Computed values

Q: What does r2SCAN+U give for monoclinic Mn$_{2}$BaO$_{4}$ (space group No. 11)?
A: The atomic volume is 14 Å^3/atom.

Q: What does r²SCAN give for a 2D sheet of MoWO$_{6}$ (-0.8% biaxial strain in its plane)?
A: The conduction-band effective mass is 0.48 m_0.

Task: estimate the r²SCAN result for Y2Zn2Sn (space group Cmmm) (remark: metallic, and in good metals electrons carry most of the heat).
Answer: bulk modulus divided by modulus of rigidity 1.79, longitudinal speed of sound 4.41 km/s, shear wave velocity 2.50 km/s, mean sound velocity v$_{m}$ 2.78 km/s, Debye temperature 293 K and κ$_{L}$,min 0.66 W/m-K

Task: estimate the r²SCAN result for a defect chalcopyrite manganese gallium selenide(100) slab (terminated by half a plane of Se, with MnGa$_{2}$ beneath).
Answer: out-of-plane displacement of outer selenium atoms (positive away from the slab centre) 0.10 angstrom

Task: estimate the r²SCAN result for rhombohedral EuCeN$_{2}$ (space group No. 166).
Answer: wavelength of the dip in R(λ) 440 nm and reflectivity at the dip 27 %

Task: estimate the r²SCAN result for monoclinic CuV$_{2}$O$_{6}$ (copper metavanadate) (space group No. 15) (at 300 K).
Answer: volumetric specific heat at constant volume 2.33 MJ/(m³ K)

Task: estimate the HSE result for cubic ZnCa (space group No. 221).
Answer: incompressibility 32 GPa

Task: estimate the r2SCAN with HSE06 band edges result for the S self-interstitial (S$_\text{i}$) in tetragonal Zn$_{2}$SeS (space group No. 115).
Answer: relaxation energy E$_{rel}$ (electron capture, initial charge +1) 0.39 eV, mean phonon energy of the q → q − 1 electron-capture transition with q = +1 32 meV, classical nonradiative multiphonon (NMP) barrier for electron capture in charge state +1 2.19 eV, photoluminescence peak energy for radiative recombination of a conduction-band electron with the defect in charge state +1 1.84 eV and FWHM at 300 K of the luminescence from electron capture by a centre of charge +1 0.35 eV

Task: estimate the SCAN result for Ag substituting for Rh (site 2 of 3) in W4Rh5Zn (space group P4/mmm) (10% Ag).
Answer: average DOS within approximately ±0.4 eV of the Fermi level 0.507 states/eV per atom

Q: What does r²SCAN give for Hf4Ni3Al16 (space group P4/mmm)?
A: The ε$_{2}$^inter(0.5 eV) is 94, the ε$_{2}$^inter(0.75 eV) is 56, the ε$_{2}$^inter(1 eV) is 36, the ε$_{2}$^inter(1.25 eV) is 31, the ε$_{2}$^inter(1.5 eV) is 27 and the ε$_{2}$^inter(2 eV) is 21.

Q: What does r²SCAN give for tetragonal PtS (platinum(II) sulfide) (space group No. 84) (at 300 K)?
A: The frequency at which the normalised accumulated lattice thermal conductivity for 100 nm crystallites reaches 50% is 88 1/cm and the frequency at which the normalised accumulated lattice thermal conductivity for 100 nm crystallites reaches 90% is 139 1/cm.

Q: What does r²SCAN give for orthorhombic In$_{2}$PdGd (space group No. 63)?
A: The number of 5s electrons per indium atom in filled states is 1.1, the centroid of the occupied In 5s PDOS (E$_{F}$ = 0) is -6.04 eV, the number of 5p electrons per indium atom in filled states is 2.2 and the centroid of the occupied In 5p PDOS (E$_{F}$ = 0) is -2.79 eV.